First-principles data

| Compound | Space group | System | Functional | Remark | Result |
|---|---|---|---|---|---|
| ordered Hf$_{0.5}$Zr$_{0.5}$O$_{2}$ | Pc | substitutional Sc impurity at the Hf site next to a substitutional Sr impurity at the Hf site, ordered alloy | r²SCAN | the host may rearrange around Sc_Hf–Sr_Hf(+1); the host may rearrange around Sr_Hf(+1) | binding energy (positive if they attract) (Sc_Hf(0) + Sr_Hf(+1) → Sc_Hf–Sr_Hf(+1)) 0.67 eV |
| ferroelectric orthorhombic HfO$_{2}$ | - | substitutional Ta impurity at the Hf site next to an interstitial H atom | r²SCAN | some electrons of Ta_Hf–H_i(-6) may be the host's own; Ta_Hf–H_i(-6) may not be converged; some electrons of Ta_Hf(-5) may be the host's own; Ta_Hf(-5) may not be converged | binding energy (positive if they attract) (Ta_Hf(-5) + H_i(-1) → Ta_Hf–H_i(-6)) 0.11 eV |